Computed values

Calculations on Li2MnSnCl8 (space group P2/m) with r²SCAN+U+rVV10 yield a nearest-neighbour bond length d(Li–Cl) of 2.39 Å, a nearest-neighbour bond length d(Mn–Cl) of 2.42 Å and a nearest-neighbour bond length d(Sn–Cl) of 2.44 Å.
With r²SCAN+rVV10, we obtain for Ag2SnSe3 (space group Fdd2) a nearest-neighbour bond length d(Sn–Se) of 2.52 Å and a nearest-neighbour bond length d(Ag–Se) of 2.55 Å.
With r²SCAN+rVV10, we obtain for Br8 H2 Pu1 Rb1 (space group P-1, triclinic) a nearest-neighbour bond length d(H–Br) of 1.45 Å, a nearest-neighbour bond length d(Pu–Br) of 2.65 Å and a nearest-neighbour bond length d(Rb–Br) of 3.57 Å.
With r²SCAN+rVV10, we obtain for C7H12Cl3NO4S (space group P-1, triclinic) a nearest-neighbour bond length d(C–S) of 1.81 Å.